## Re3Os13 (space group Amm2, No. 38)
r2SCAN results
net magnetization: 0.0 Bohr magnetons per atom

## Li3Y3Pd2PtSi3 (space group Imm2, No. 44)
GAM results
cell volume per atom: 16 Å^3/atom

## Ag3MnSc3S8 (space group R-3m, No. 166)
r2SCAN results
m*_DOS (electrons): 2.3 m_0
effective density of states in the conduction band at room temperature: 8.8e+19 per cm³
energy separation to the next conduction band of the same spin: 0.54 eV
hole effective mass: 0.64 m_0
hole density-of-states effective mass: 1.4 m_0
effective valence band density of states (300 K): 4e+19 per cm³

## Au4S4I3Br (space group P1, No. 1)
optB88-vdW results
formation energy referenced to the P-1 phases of AuSBr and AuSI: 0.831 meV/atom

## SrFe6Ge6 (space group P6/mmm, No. 191)
r2SCAN results
ΔE_f: -0.1 eV/atom

## ZnHfN2 (space group P3m1, No. 156)
AMSET without the carriers' screening of phonons (r2SCAN's bands fitted to HSE06's, with spin-orbit coupling) results
μ_h (AMSET, 600 K): 21 cm²/(V s)
AMSET power factor S²σ at optimal hole doping at 600 K: 8.4 μW/(cm K²)
AMSET-predicted Seebeck coefficient α at n_h = 10¹⁹ cm⁻³ and T = 600 K: 332 μV/K
dimensionless figure of merit at 600 K, optimized over hole concentration, for an assumed phonon thermal conductivity: 0.34
second-best-axis μ_p at 600 K computed with AMSET: 28 cm²/(V s)
inverse hole lifetime due to polar phonons in the impurity-free crystal at 600 K: 125.0 per ps

## Sr5P4 (space group Cmce, No. 64)
HSE06+SOC results
Seebeck coefficient along a at zero doping and T = 900 K: 7 μV/K
intrinsic Seebeck coefficient along the b axis at 900 K: -124 μV/K
thermopower S (undoped, c direction, 900 K): 104 μV/K

## Zn2As2O7 (space group C2/c, No. 15)
HSE06 results
computed direct gap E_g^dir: 4.17 eV
computed E_gap with SO coupling: 4.17 eV

## Hf6NS (space group R-3, No. 148)
r2SCAN results
R at λ = 450 nm: 48 %
R at λ = 550 nm: 51 %
R at λ = 633 nm: 50 %
R at λ = 650 nm: 51 %

## Hf3AuN (space group Cmcm)
r2SCAN results
unscreened plasma energy of the conduction electrons: 3.50 eV
minimum principal-axis bare plasma energy ħω_p,min: 2.79 eV
lowest plasmon energy: 15.71 eV
solar absorptance at zero transmittance: 48 %
luminous transmittance T_lum for a 10 nm thin film: 24 %
width of the energy range where the principal components of Re ε differ in sign: 0.00 eV

## Ru2SbAs3 (space group Pm), electrons
HSE06+SOC results
S at carrier concentration 1e+18 cm⁻³ and T = 600 K: -561 μV/K
S at carrier concentration 1e+19 cm⁻³ and T = 600 K: -403 μV/K
S at carrier concentration 1e+20 cm⁻³ and T = 600 K: -216 μV/K
S at carrier concentration 1e+21 cm⁻³ and T = 600 K: -84 μV/K

## lacunar spinel AlV4S8 (space group F-43m, No. 216)
optB88-vdW results
ΔE_f: -1.1 eV/atom